Calculated properties

| compound | symmetry | functional | shortest Ti–Si distance [Å] | shortest Ti–Mo distance [Å] |
|---|---|---|---|---|
| Ti₈MoSi₂ | C2/m | r2SCAN meta-GGA | 2.55 | 2.57 |